Simulation summary

We ran r2SCAN+rVV10 on tetragonal HfBi4 in No. 124 and found that its ħω_p is 3.89 eV, its RMS Fermi velocity is 4.99 ×10⁵ m/s, its interconnect figure of merit ρλ is 18.1 ×10⁻¹⁶ Ω m², its minimum plasma energy ħω_p is 3.43 eV, its largest principal plasma frequency is 4.68 eV and its ρλ product along the best axis is 13.7 ×10⁻¹⁶ Ω m².

When Sc2NSe in R-3m is calculated with r2SCAN, the ħω_p is 3.76 eV, the RMS Fermi velocity is 4.39 ×10⁵ m/s, the interconnect figure of merit ρλ is 15.8 ×10⁻¹⁶ Ω m², the minimum plasma energy ħω_p is 2.23 eV, the largest principal plasma frequency is 4.33 eV and the ρλ product along the best axis is 12.1 ×10⁻¹⁶ Ω m².

We ran r2SCAN on NiIr3Ga3 in Cmmm and found that its ħω_p is 3.78 eV, its RMS Fermi velocity is 4.13 ×10⁵ m/s, its interconnect figure of merit ρλ is 17.3 ×10⁻¹⁶ Ω m², its minimum plasma energy ħω_p is 3.48 eV, its largest principal plasma frequency is 4.30 eV and its ρλ product along the best axis is 14.2 ×10⁻¹⁶ Ω m².

We ran r2SCAN on tetragonal Sc4FePd3 in No. 123 and found that its ħω_p is 5.29 eV, its RMS Fermi velocity is 5.21 ×10⁵ m/s, its interconnect figure of merit ρλ is 10.4 ×10⁻¹⁶ Ω m², its minimum plasma energy ħω_p is 4.65 eV, its largest principal plasma frequency is 5.58 eV and its ρλ product along the best axis is 8.72 ×10⁻¹⁶ Ω m².

We ran r2SCAN on cubic AlCr2S4 in No. 227 and found that its ħω_p is 2.57 eV, its RMS Fermi velocity is 3.27 ×10⁵ m/s, its interconnect figure of merit ρλ is 25.9 ×10⁻¹⁶ Ω m² and its current spin polarisation P is 67 %.

When tetragonal Zr4MnRu3 in No. 123 is calculated with r2SCAN, the ħω_p is 3.85 eV, the RMS Fermi velocity is 4.47 ×10⁵ m/s, the interconnect figure of merit ρλ is 16.0 ×10⁻¹⁶ Ω m², the minimum plasma energy ħω_p is 3.70 eV, the largest principal plasma frequency is 3.92 eV and the ρλ product along the best axis is 14.8 ×10⁻¹⁶ Ω m².

When Zr2Se in P4/nmm is calculated with r2SCAN, the ħω_p is 3.19 eV, the RMS Fermi velocity is 4.21 ×10⁵ m/s, the interconnect figure of merit ρλ is 22.0 ×10⁻¹⁶ Ω m², the minimum plasma energy ħω_p is 1.77 eV, the largest principal plasma frequency is 3.70 eV and the ρλ product along the best axis is 16.5 ×10⁻¹⁶ Ω m².

When hexagonal ScAu4Zn6 in No. 187 is calculated with r2SCAN, the ħω_p is 5.60 eV, the RMS Fermi velocity is 7.61 ×10⁵ m/s, the interconnect figure of merit ρλ is 12.8 ×10⁻¹⁶ Ω m², the minimum plasma energy ħω_p is 5.29 eV, the largest principal plasma frequency is 6.17 eV and the ρλ product along the best axis is 10.7 ×10⁻¹⁶ Ω m².